Simulation summary

Compound  Space group  Theory  Result
hcp Sc  P63/mmc  AM05  cell volume V (2 atoms) 47.68 Å³; volume per atom 23.84 Å³
La2TiO5  Pnma  HSE06 hybrid DFT  conventional cell volume (Z = 4) 492.5 Å³
Pd3S  Cmcm  MACE-MPA-0 (machine-learned potential)  conventional cell volume (16 atoms) 255.8 Å³; volume per atom 15.99 Å³
Ir3WO8  Immm  SevenNet-l3i5 (machine-learned potential)  cell volume (Z = 2) 271.2 Å³
ordered Cu3Ta0.5Nb0.5Te4  P-4m2, no. 115  r2SCAN+rVV10  volume of the conventional unit cell 411.2 Å³; number of atoms in the cell 16
BiRhTi4Sn14O40  P-1, no. 2  r2SCANh  cell volume V (60 atoms) 699.0 Å³
CdSbAlS4  I-4, no. 82  GGA-PBEsol  cell volume (14 atoms) 344.0 Å³
ordered HfS2Br1.5Cl0.5  P1, no. 1  rVV10  unit cell volume 256.5 Å³; number of atoms in the cell 10
K4Be3O5  C2/c  r2SCAN meta-GGA  volume of the conventional unit cell (Z = 4) 702.2 Å³
NbMo  Pm-3m  LAK  unit cell volume 34.88 Å³; number of formula units Z 1
Fe5Co8Ge3  Pm-3m, no. 221  r2SCAN meta-GGA  unit cell volume (Z = 1) 185.4 Å³
Hf2TiCN2  P3m1, no. 156  r2SCAN meta-GGA  volume of the conventional unit cell (Z = 1) 67.15 Å³